Calculated properties

Within r2SCAN meta-GGA, Ti3MoGa2 in P-3m1 is found to have a unit cell volume of 93.24 Å³ and a number of atoms in the cell of 6.